First-principles data

Ag1 Mo1 O5 Tl1 [C2/c, #15]
functional: r2SCAN shifted to the HSE06 gap
long-wavelength limit of the optical refractive index n∞: 2.15
optical dielectric constant: 4.62
index of refraction at 589 nm: 2.29
Δn(λ → ∞): 0.150
refractive-index anisotropy at 589 nm: 0.222
direct optical absorption onset E_onset at 1 μm⁻¹: 2.50 eV

Fe1 Rh1 Si2 Zr1 [I-4m2, #119]
functional: r2SCAN meta-GGA
Zr 4d partial density of states at the Fermi level per eV per Zr atom: 0.76
Fe 3d partial density of states at the Fermi level per eV per Fe atom: 1.13
Rh 4d partial density of states at the Fermi level per eV per Rh atom: 0.42
Si 3p partial density of states at the Fermi level per eV per Si atom: 0.14